{"compound": "Nb₃Pd intermetallic", "space_group": "#223", "method": "LDA", "volume of the conventional unit cell (Z = 2) [Å³]": 132.5, "volume per atom [Å³]": 16.57}
{"compound": "Zn₃CdSe₂Te₂", "space_group": "#156", "method": "LDA", "volume of the conventional unit cell (8 atoms) [Å³]": 205.0, "volume per atom [Å³]": 25.62}
{"compound": "Ti3NbSb", "space_group": "P-1", "method": "r2SCAN", "volume of the conventional unit cell (10 atoms) [Å³]": 180.1}
{"compound": "C7H8As2O2", "space_group": "Cc", "method": "r2SCAN+D3(BJ)", "volume of the conventional unit cell (Z = 4) [Å³]": 817.0}
{"compound": "VIn₇As₈S₃₂", "space_group": "#82", "method": "r2SCAN+rVV10", "volume of the conventional unit cell (Z = 2) [Å³]": 2412}
{"compound": "Mg₄Cu₂In intermetallic", "space_group": "#166", "method": "PET-MAD-S 1.6 (machine-learned potential)", "volume of the conventional unit cell (hexagonal axes, Z = 3) [Å³]": 385.8}
{"compound": "zinc vanadium oxide ZnV₃O₈", "space_group": "#12", "method": "r2SCAN+U", "volume of the conventional unit cell (96 atoms) [Å³]": 1184, "volume per atom [Å³]": 12.33}
{"compound": "Al₄As₃P", "space_group": "#186", "method": "PBEsol", "volume of the conventional unit cell [Å³]": 356.3, "number of formula units Z": 2}
{"compound": "Sr₂IrAu₃Sn₄ intermetallic", "space_group": "#115", "method": "r2SCAN", "volume of the conventional unit cell [Å³]": 244.5, "number of formula units Z": 1}
{"compound": "elpasolite LuNaCs₂F₆", "method": "r2SCAN", "volume of the conventional unit cell [Å³]": 721.4, "number of formula units Z": 4}
{"compound": "Zr₂Ni₂Ag intermetallic", "space_group": "#127", "method": "r2SCAN", "volume of the conventional unit cell (10 atoms) [Å³]": 164.7}
{"compound": "cobalt nickel silicide Co₃NiSi₄", "space_group": "#146", "method": "PBEsol", "volume of the conventional unit cell (hexagonal axes, 24 atoms) [Å³]": 257.7}
{"compound": "cobalt sulfide Co₄S₁₅", "space_group": "#6", "method": "r2SCAN+rVV10", "volume of the conventional unit cell [Å³]": 360.1, "number of formula units Z": 1}
{"compound": "tin cadmium sulfide Sn₃CdS₄", "space_group": "#221", "method": "PET-OMat-S (machine-learned potential)", "volume of the conventional unit cell (Z = 1) [Å³]": 192.2}
{"compound": "In₃P₂As", "space_group": "#8", "method": "PBEsol", "volume of the conventional unit cell (24 atoms) [Å³]": 630.8}
{"compound": "InAuO", "space_group": "P4/mmm", "method": "WC", "volume of the conventional unit cell [Å³]": 51.97, "number of atoms in the cell": 3, "volume per atom [Å³]": 17.32}
{"compound": "lanthanum iridium gold nitride La₈Ir₃Au₃N", "space_group": "#166", "method": "r2SCAN", "volume of the conventional unit cell (hexagonal axes) [Å³]": 1297, "number of formula units Z": 3, "volume per atom [Å³]": 28.83}
{"compound": "CdBeGeS₂O₂", "space_group": "#5", "method": "HSE06", "volume of the conventional unit cell [Å³]": 224.9, "number of formula units Z": 2}
{"compound": "SiGe", "space_group": "Pmma", "method": "LDA", "volume of the conventional unit cell (4 atoms) [Å³]": 83.56}
{"compound": "scandium indium silicide ScInSi₂", "space_group": "#164", "method": "HSE06", "volume of the conventional unit cell [Å³]": 158.4, "number of formula units Z": 2}
{"compound": "ordered CdTe₀.₅Se₀.₅", "space_group": "#115", "method": "PBEsol", "volume of the conventional unit cell [Å³]": 123.4, "number of atoms in the cell": 4, "volume per atom [Å³]": 30.85}
{"compound": "InSe", "space_group": "Pnnm", "method": "LDA", "volume of the conventional unit cell [Å³]": 198.0, "number of formula units Z": 4}
{"compound": "NaSrPdH3", "space_group": "Imm2", "method": "r2SCAN", "volume of the conventional unit cell [Å³]": 176.6, "number of atoms in the cell": 12}
{"compound": "cobalt nickel silicide CoNi₂Si₆", "space_group": "#71", "method": "PBE", "volume of the conventional unit cell (18 atoms) [Å³]": 235.8, "volume per atom [Å³]": 13.10}